First-principles data

At the r²SCAN level, Zr2TlC MAX phase shows a phonon-limited resistivity at 300 K along the best direction in r2SCAN of 10.90 μΩ cm.
At the GGA-PBEsol level, Ga2AlN3 (space group No. 119) shows a hole mass (harmonic mean over directions) of 0.464 m_e, a shear modulus (Hill average) of 109.3 GPa, a Young's modulus (Hill average) of 275.8 GPa, an elastic constant C11 of 374.9 GPa and an elastic constant C12 of 54.14 GPa.
At the LDA level, rock-salt BaTe (space group Fm-3m) shows a shear modulus (Hill average) of 19.18 GPa, a Young's modulus (Hill average) of 48.78 GPa, an elastic constant C11 of 88.31 GPa, an elastic constant C12 of 9.17 GPa and an elastic constant C44 of 11.27 GPa.
At the GGA-PBEsol level, ordered Ga0.5Al0.5N (space group No. 166) shows a lowest optical phonon at the zone centre (negative if imaginary) of 134.3 cm⁻¹, a mean lattice thermal conductivity at 300 K of 11.67 W/(m K), a lattice thermal conductivity across the c axis at 300 K of 13.43 W/(m K), a lattice thermal conductivity along the c axis at 300 K of 8.164 W/(m K) and a mean lattice thermal conductivity at 300 K with a single isotope of each element of 11.73 W/(m K).
At the r2SCAN+rVV10 level, AgBiSnSe3 (space group C2/m) shows a calculated band gap of 0.10 eV.
At the r2SCAN+rVV10 level, LiCr(CN2)2 (space group No. 15) shows a density of 2.88 g/cm³, an energy above competing phases of -3 meV/atom and a cohesive energy of 5.49 eV/atom.
At the HSE level, Cs2NaBiCl6 (space group No. 164) shows a calculated least direct gap of 4.85 eV.
At the GGA-PBE level, Sc2Fe21B6 (space group No. 225) shows a largest spin moment on one atom of 2.550 μB.